First-principles data

cubic zirconium pyrovanadate (space group Pa-3) by r²SCAN -> K/μ 2.39, vl 6.46 km s⁻¹, shear sound velocity 3.34 km s⁻¹, Debye velocity 3.74 km s⁻¹, Debye characteristic temperature 428 K, κL,min 1.1 W m⁻¹ K⁻¹
CuTcO4 (space group Cmcm) by r²SCAN -> K/μ 2.06, vl 3.85 km s⁻¹, shear sound velocity 2.09 km s⁻¹, Debye velocity 2.33 km s⁻¹, Debye characteristic temperature 295 K, κL,min 0.81 W m⁻¹ K⁻¹
Cr2TiSe6 (space group C2/m) by r²SCAN+rVV10 (remark: metallic, and in good metals electrons carry most of the heat) -> K/μ 2.77, vl 3.30 km s⁻¹, shear sound velocity 1.63 km s⁻¹, Debye velocity 1.83 km s⁻¹, Debye characteristic temperature 196 K, κL,min 0.47 W m⁻¹ K⁻¹
Y3RuRh2 (space group Cmmm) by r²SCAN (remark: metallic, and in good metals electrons carry most of the heat) -> K/μ 2.51, vl 4.75 km s⁻¹, shear sound velocity 2.42 km s⁻¹, Debye velocity 2.72 km s⁻¹, Debye characteristic temperature 299 K, κL,min 0.73 W m⁻¹ K⁻¹
Pd3AuBi6Sb2 (space group R-3) by r²SCAN+rVV10 (remark: metallic, and in good metals electrons carry most of the heat) -> K/μ 3.70, vl 3.24 km s⁻¹, shear sound velocity 1.44 km s⁻¹, Debye velocity 1.63 km s⁻¹, Debye characteristic temperature 165 K, κL,min 0.40 W m⁻¹ K⁻¹
PrMgNi4H4 (space group Pmn2_1) by r²SCAN (remark: metallic, and in good metals electrons carry most of the heat) -> K/μ 2.33, vl 5.28 km s⁻¹, shear sound velocity 2.76 km s⁻¹, Debye velocity 3.09 km s⁻¹, Debye characteristic temperature 424 K, κL,min 1.3 W m⁻¹ K⁻¹
C12H9I2N3Pb (space group Cc) by r²SCAN+rVV10 -> K/μ 3.37, vl 2.40 km s⁻¹, shear sound velocity 1.11 km s⁻¹, Debye velocity 1.25 km s⁻¹, Debye characteristic temperature 158 K, κL,min 0.46 W m⁻¹ K⁻¹
Cd3ZnO4 (space group Cmmm) by r²SCAN -> K/μ 2.77, vl 5.15 km s⁻¹, shear sound velocity 2.54 km s⁻¹, Debye velocity 2.85 km s⁻¹, Debye characteristic temperature 368 K, κL,min 1.1 W m⁻¹ K⁻¹
SrCoRhO6 (space group P1) by r²SCAN+U -> K/μ 2.40, vl 5.87 km s⁻¹, shear sound velocity 3.03 km s⁻¹, Debye velocity 3.40 km s⁻¹, Debye characteristic temperature 430 K, κL,min 1.2 W m⁻¹ K⁻¹
MgHgCd2S4 (space group I-42m) by r²SCAN+rVV10 -> K/μ 3.78, vl 4.14 km s⁻¹, shear sound velocity 1.83 km s⁻¹, Debye velocity 2.06 km s⁻¹, Debye characteristic temperature 212 K, κL,min 0.51 W m⁻¹ K⁻¹
Sr2AgAs (space group Fm-3m) by r²SCAN+rVV10 -> K/μ 1.53, vl 3.87 km s⁻¹, shear sound velocity 2.29 km s⁻¹, Debye velocity 2.53 km s⁻¹, Debye characteristic temperature 250 K, κL,min 0.52 W m⁻¹ K⁻¹
potassium hexachlorotantalate(V) (space group C2/c) by r²SCAN+rVV10 -> K/μ 2.04, vl 2.82 km s⁻¹, shear sound velocity 1.54 km s⁻¹, Debye velocity 1.71 km s⁻¹, Debye characteristic temperature 172 K, κL,min 0.37 W m⁻¹ K⁻¹
La6RhIr (space group P-31c) by r²SCAN (remark: metallic, and in good metals electrons carry most of the heat) -> K/μ 2.55, vl 2.89 km s⁻¹, shear sound velocity 1.46 km s⁻¹, Debye velocity 1.64 km s⁻¹, Debye characteristic temperature 149 K, κL,min 0.30 W m⁻¹ K⁻¹
SrMn4S8 (space group R-3m) by r²SCAN (remark: metallic, and in good metals electrons carry most of the heat) -> K/μ 2.12, vl 4.45 km s⁻¹, shear sound velocity 2.40 km s⁻¹, Debye velocity 2.68 km s⁻¹, Debye characteristic temperature 281 K, κL,min 0.64 W m⁻¹ K⁻¹
lithium vanadium diphosphate (space group P2_1) by r²SCAN+U -> K/μ 1.42, vl 6.75 km s⁻¹, shear sound velocity 4.07 km s⁻¹, Debye velocity 4.50 km s⁻¹, Debye characteristic temperature 588 K, κL,min 1.6 W m⁻¹ K⁻¹
Zn2Cr3O8 (space group P-1) by r²SCAN+U -> K/μ 2.80, vl 6.89 km s⁻¹, shear sound velocity 3.39 km s⁻¹, Debye velocity 3.81 km s⁻¹, Debye characteristic temperature 516 K, κL,min 1.6 W m⁻¹ K⁻¹
C12H24MgO2 (space group P-1) by r²SCAN+rVV10 -> K/μ 2.22, vl 4.10 km s⁻¹, shear sound velocity 2.17 km s⁻¹, Debye velocity 2.43 km s⁻¹, Debye characteristic temperature 366 K, κL,min 1.2 W m⁻¹ K⁻¹
Mg3Ru2PdSn3 (space group P-62m) by r²SCAN (remark: metallic, and in good metals electrons carry most of the heat) -> K/μ 2.39, vl 4.79 km s⁻¹, shear sound velocity 2.48 km s⁻¹, Debye velocity 2.78 km s⁻¹, Debye characteristic temperature 318 K, κL,min 0.80 W m⁻¹ K⁻¹
YAsS (space group I4/mmm) by r²SCAN (remark: metallic, and in good metals electrons carry most of the heat) -> K/μ 1.53, vl 5.76 km s⁻¹, shear sound velocity 3.40 km s⁻¹, Debye velocity 3.77 km s⁻¹, Debye characteristic temperature 409 K, κL,min 0.93 W m⁻¹ K⁻¹
BaPd4B (space group P6/mmm) by r²SCAN (remark: metallic, and in good metals electrons carry most of the heat) -> K/μ 2.52, vl 4.39 km s⁻¹, shear sound velocity 2.24 km s⁻¹, Debye velocity 2.51 km s⁻¹, Debye characteristic temperature 288 K, κL,min 0.74 W m⁻¹ K⁻¹
ditungsten trinitride (space group Cm) by r²SCAN (remark: metallic, and in good metals electrons carry most of the heat) -> K/μ 1.46, vl 6.63 km s⁻¹, shear sound velocity 3.97 km s⁻¹, Debye velocity 4.39 km s⁻¹, Debye characteristic temperature 590 K, κL,min 1.7 W m⁻¹ K⁻¹
RhZn5 (space group Cmmm) by r²SCAN (remark: metallic, and in good metals electrons carry most of the heat) -> K/μ 2.87, vl 4.62 km s⁻¹, shear sound velocity 2.25 km s⁻¹, Debye velocity 2.53 km s⁻¹, Debye characteristic temperature 315 K, κL,min 0.89 W m⁻¹ K⁻¹
Cu4AgSb (space group F-43m) by r²SCAN (remark: metallic, and in good metals electrons carry most of the heat) -> K/μ 2.54, vl 4.45 km s⁻¹, shear sound velocity 2.26 km s⁻¹, Debye velocity 2.53 km s⁻¹, Debye characteristic temperature 310 K, κL,min 0.84 W m⁻¹ K⁻¹
caesium pertechnetate (space group Pnma) by r²SCAN -> K/μ 2.23, vl 2.55 km s⁻¹, shear sound velocity 1.35 km s⁻¹, Debye velocity 1.51 km s⁻¹, Debye characteristic temperature 165 K, κL,min 0.39 W m⁻¹ K⁻¹